HSE06 run on Ca2MoSeO8 [#13], 2 + 2 superlattice finished: hole effective mass (harmonic mean over directions) = 2.440 mₑ